First-principles data

La4Mg5Ge6 (space group Cmc21) | r²SCAN | modulus of rigidity (G): 46.2 GPa | elastic modulus: 111 GPa | negative ratio of transverse to axial strain: 0.20 | calculated density: 4.99 g/cm^3 | K: 61.2 GPa | A^U: 0.05
YCu2Ga2 (space group P4/nmm) | r²SCAN | modulus of rigidity (G): 41.3 GPa | elastic modulus: 109 GPa | negative ratio of transverse to axial strain: 0.33 | calculated density: 7.03 g/cm^3 | K: 105 GPa | A^U: 0.53